Simulation summary

- magnesium mercury selenide (MgHgSe2) (space group #33): DFT (r2SCAN) cell volume V 445.7 Å³, number of formula units Z 4